Simulation summary

Compound  Space group  Functional  Remark  Net magnetic moment [μB/formula unit]
tetragonal CoCu3Pt4  P4/mmm, #123  N12  another spin order may be lower  2.52
AlTaO4  C2/m  r²SCAN  -  0.00
orthorhombic MoMnIrSi  Imm2, #44  GGA-PBEsol  another spin order may be lower  2.14
monoclinic Pb2MgTeO6  C2/m, #12  r²SCAN+U  -  0.00
rhombohedral sodium hexachloropalladate (Na2PdCl6)  R-3, #148  HSE06+D3  -  0.00
Ni5Ag  Cmmm  LDA  another spin order may be lower  2.57
cubic MgTiCoNi  F-43m, #216  r²SCAN  -  0.00
orthorhombic Y2Sc4SiS5  Cmmm, #65  r²SCAN  -  0.00